Calculated properties

r2SCAN predicts that triclinic SrSn₂Se₅ (#2) has a volume of the conventional unit cell (Z = 2) of 477.1 Å³.

PET-OMat-S (machine-learned potential) predicts that hexagonal Zr₃Ag₄Ge₂ (#189) has a volume of the conventional unit cell of 169.7 Å³ and a number of atoms in the cell of 9.

r2SCAN gives orthorhombic MgTiPd₂ (#71) a volume of the conventional unit cell of 125.1 Å³ and a number of atoms in the cell of 8.

MACE-MPA-0 (machine-learned potential) gives InGaN2 (Pna21) a volume of the conventional unit cell of 219.3 Å³ and a number of formula units Z of 4.

PBE predicts that cubic stannic sulfide (#205) has a volume of the conventional unit cell (12 atoms) of 261.1 Å³.

r2SCAN gives hexagonal tantalum dioxide bromide (#191) a volume of the conventional unit cell of 659.5 Å³ and a number of atoms in the cell of 24.

PET-MAD-S 1.6 (machine-learned potential) predicts that orthorhombic Cd₂LaPt (#63) has a volume of the conventional unit cell of 370.8 Å³ and a number of atoms in the cell of 16.

PBEsol gives monoclinic Rh₃Pt₆ZnCd₂ (#12) a volume of the conventional unit cell (24 atoms) of 358.0 Å³.

PBEsol predicts that tetragonal Sc₅Pt₄Mg (#123) has a volume of the conventional unit cell (10 atoms) of 181.4 Å³.

PBEsol predicts that tetragonal Ba₂Sc₂P₂C (#139) has a volume of the conventional unit cell of 322.2 Å³, a number of formula units Z of 2 and a volume per atom of 23.02 Å³.

r²SCAN+rVV10 gives CrSCl (Pbcm) a volume of the conventional unit cell of 230.8 Å³ and a number of formula units Z of 4.

r2SCAN gives rhombohedral CaGeF (#166) a volume of the conventional unit cell (hexagonal axes) of 329.6 Å³ and a number of atoms in the cell of 18.